DFT results

tetrataenite (NiFe) / r²SCAN / unit cell volume (Z = 1) 22.29 Å³
SrMgSn [Pnma] / r²SCAN / unit cell volume 354.9 Å³ / number of formula units Z 4 / volume per atom 29.57 Å³
In2SiTe6 [C2/c] / r2SCAN+rVV10 / unit cell volume (36 atoms) 1348 Å³ / volume per atom 37.44 Å³
Co2CuIn2 [I4/mmm] / PET-OMat-S (machine-learned potential) / unit cell volume 153.0 Å³ / number of formula units Z 2
Ge3MoN3 [P-62m] / r²SCAN / unit cell volume 401.5 Å³ / number of atoms in the cell 28
Pt3GeSi2 [C222] / GGA-PBEsol / unit cell volume (Z = 2) 190.6 Å³
Co3Ni2BeGe3 [P6_3/mcm] / r²SCAN / unit cell volume (18 atoms) 200.9 Å³ / volume per atom 11.16 Å³
ErPt [Cmcm] / r²SCAN / unit cell volume 169.8 Å³ / number of atoms in the cell 8
Pb(SO4)F2 [P2_1/c] / r2SCAN+rVV10 / unit cell volume (Z = 4) 418.9 Å³ / volume per atom 13.09 Å³
ordered TaWGe0.5Si3.5 [Imm2] / AM05 / unit cell volume (24 atoms) 336.0 Å³
LaNiAl4Ge2 [R-3m] / GGA-PBEsol / unit cell volume (hexagonal axes) 460.0 Å³ / number of atoms in the cell 24
MgCd2BeTe4 [Cm] / GGA-PBE / unit cell volume 513.2 Å³ / number of formula units Z 2
HgAg4As2 [R-3m] / GGA-PBEsol / unit cell volume (hexagonal axes, Z = 3) 381.8 Å³
SrTa2O6 [P-31m] / vdW-DF3-opt1 / unit cell volume (9 atoms) 128.0 Å³ / volume per atom 14.22 Å³
PdAg4Sn [C2/m] / SevenNet-0 (machine-learned potential) / unit cell volume (12 atoms) 219.6 Å³
FeVO3 [R3c] / GGA-PBEsol (remark: doubtful) / unit cell volume (hexagonal axes, 30 atoms) 290.1 Å³
Na3LiH4S4 [P1] / r²SCAN / unit cell volume 243.8 Å³ / number of formula units Z 1
SrCdAsH [P4/nmm] / r²SCAN / unit cell volume 166.9 Å³ / number of atoms in the cell 8
LuIr2 [Fd-3m] / r²SCAN / unit cell volume (24 atoms) 418.3 Å³
chalcopyrite ZnSnAs2 / GGA-PBEsol / unit cell volume 401.5 Å³ / number of formula units Z 4 / volume per atom 25.09 Å³
Cs2AuCuTe2 [C2/m] / PET-OMat-S+D3(BJ) (machine-learned potential) / unit cell volume (12 atoms) 498.9 Å³
AgCuZnSiTe4 [I-4] / CAM-B3LYP / unit cell volume (16 atoms) 461.5 Å³
Cd2Be2STe3 [P3m1] / r2SCAN+SOC / unit cell volume 211.9 Å³ / number of formula units Z 1
Zr3Si3N8 [R3] / GGA-PBEsol / unit cell volume (hexagonal axes) 489.4 Å³ / number of formula units Z 3
SrScAg2Ga2 [P-3m1] / SevenNet-0 (machine-learned potential) / unit cell volume (6 atoms) 137.8 Å³ / volume per atom 22.97 Å³
LaScMgPt2 [I-4m2] / r²SCAN / unit cell volume 219.2 Å³ / number of atoms in the cell 10
Re4FeAl5 [P4/mmm] / PET-OMat-S (machine-learned potential) / unit cell volume (Z = 1) 138.9 Å³
Mg2Hg3Te3SSe [C2221] / r²SCAN / unit cell volume 1247 Å³ / number of atoms in the cell 40
Bi2O2Te [I4/mmm] / r²SCAN / unit cell volume (10 atoms) 203.9 Å³
MgAgSeSO6 [Cm] / r2SCAN+D3(BJ) / unit cell volume 277.4 Å³ / number of atoms in the cell 20 / volume per atom 13.87 Å³
AuGaTe2 [R-3m] / GGA-PBEsol / unit cell volume (hexagonal axes, Z = 3) 283.5 Å³ / volume per atom 23.63 Å³
2H-SiGe / GGA-PBE / unit cell volume 88.45 Å³ / number of formula units Z 2 / volume per atom 22.11 Å³